Calculated properties

Calculations on a Cu₂CaO₄(010) slab in Pmna, orthorhombic (terminated by half a layer of O over Cu, from the bulk band edges) with HSE06 yield a surface ionization energy of 9.73 eV. With HSE06, we obtain for the (001) surface of AgCd2AlTe4 in I-42m (ending in half a plane of Cd over 2 Te, from the bulk band edges) a surface ionization energy of 5.54 eV. With r2SCAN, we obtain for an AlCd₂AgS₄(001) slab in I4̄2m, tetragonal (terminated by half a layer of Cd over 2 S, from the bulk band edges) a surface ionization energy of 5.75 eV. Calculations on the (013) surface of TlGa2I3 in P21/m with r²SCAN+rVV10 yield a surface ionization energy of 5.48 eV.